DFT results

r²SCAN+rVV10 predicts that Zn4CdCl10 (R-3m, No. 166) has a mass density of 3.72 g/cm^3, a formation energy ΔEcp relative to the most competing phases of 26 meV per atom and a cohesive energy Ec of 2.81 eV per atom.
r2SCAN gives Be5Sc (P6/mmm, No. 191) a mass density of 2.39 g/cm^3, a formation energy ΔEcp relative to the most competing phases of -36 meV per atom, a cohesive energy Ec of 4.05 eV per atom and a N(EF) of 0.24 per eV per atom. Experiment gives it a density of 2.381 g/cm³ (X-ray density).
r²SCAN+rVV10 predicts that Li2Al2SeSCl4 (P2) has a mass density of 2.25 g/cm^3 and a cohesive energy Ec of 3.88 eV per atom.
r²SCAN+rVV10 gives Ni2RbP2 (C2/c, No. 15) a mass density of 4.52 g/cm^3, a formation energy ΔEcp relative to the most competing phases of -37 meV per atom, a cohesive energy Ec of 4.12 eV per atom and a N(EF) of 0.37 per eV per atom.
PBE predicts that Na2WS4 (P-421c) has a mass density of 2.90 g/cm^3, a formation energy ΔEcp relative to the most competing phases of -15 meV per atom and a cohesive energy Ec of 4.11 eV per atom.
r2SCAN gives MnZr (P4/mmm, No. 123) a mass density of 6.44 g/cm^3, a formation energy ΔEcp relative to the most competing phases of 126 meV per atom, a cohesive energy Ec of 4.46 eV per atom and a N(EF) of 1.41 per eV per atom.
r2SCAN gives Sn4NaCs3 (Cmcm, No. 63) a mass density of 3.89 g/cm^3 and a cohesive energy Ec of 2.40 eV per atom.
r2SCAN predicts that BiIrK (P213, No. 198) has a mass density of 7.69 g/cm^3, a cohesive energy Ec of 3.28 eV per atom and a N(EF) of 0.59 per eV per atom.
r2SCAN gives Sr4V3O10 (I4/mmm) a mass density of 5.37 g/cm^3 and a cohesive energy Ec of 5.96 eV per atom.
r²SCAN+D4 gives As8S14 (P-1, No. 2) a mass density of 2.93 g/cm^3 and a formation energy ΔEcp relative to the most competing phases of 113 meV per atom.
r2SCAN gives Ba4KB3P6 (Im-3m, No. 229) a mass density of 3.13 g/cm^3, a formation energy ΔEcp relative to the most competing phases of 122 meV per atom and a cohesive energy Ec of 4.21 eV per atom.
r²SCAN+rVV10 predicts that BiCu3S8 (R-3) has a mass density of 5.04 g/cm^3, a formation energy ΔEcp relative to the most competing phases of 68 meV per atom, a cohesive energy Ec of 3.48 eV per atom and a N(EF) of 0.31 per eV per atom.
r2SCAN predicts that InCu2 (Fd-3m, No. 227) has a mass density of 9.17 g/cm^3, a formation energy ΔEcp relative to the most competing phases of 2 meV per atom, a cohesive energy Ec of 3.43 eV per atom and a N(EF) of 0.22 per eV per atom.
r²SCAN+rVV10 predicts that In3AsSe2I2 (Imm2) has a mass density of 5.18 g/cm^3, a formation energy ΔEcp relative to the most competing phases of 11 meV per atom and a cohesive energy Ec of 2.99 eV per atom.
r2SCAN predicts that RaNaI3 (Pnma, No. 62) has a mass density of 4.96 g/cm^3, a formation energy ΔEcp relative to the most competing phases of 8 meV per atom and a cohesive energy Ec of 3.08 eV per atom.
r²SCAN+rVV10 gives CaCoB (P4/nmm) a mass density of 3.59 g/cm^3, a cohesive energy Ec of 4.80 eV per atom and a N(EF) of 0.176 per eV per atom.